Simulation summary

Calculations on rhombohedral RuB2 in No. 166 with optB86b-vdW yield a magnetic moment of 0.00 μB per formula unit.
Calculations on triclinic Li3MgTaO5 in No. 2 with r2SCAN yield a magnetic moment per formula unit of 0.00 μB.
Calculations on VMo7F48 in Immm with HSE06+D3 (remark: the magnetic order is undecided) yield a magnetic moment per formula unit of 1.00 μB.
Calculations on hexagonal MnSb in No. 194 with vdW-DF2 yield a magnetic moment per formula unit of 3.02 μB.
Calculations on tetragonal Ba2VWO6 in No. 123 with r²SCAN+U yield a net magnetic moment of 0.00 μB per formula unit.
With r²SCAN+U, we obtain for ordered inverse spinel Mg2MnO4 (remark: the magnetic order is undecided) a total spin moment of 3.00 μB per formula unit.
Calculations on Mo5SiAs2 in I4/mcm with r2SCAN yield a net magnetic moment of 0.00 μB/formula unit.
Calculations on L21 Co2TiAl with HSE06 (remark: in its own antiferromagnetic order) yield a net magnetic moment of 0.00 μB per formula unit.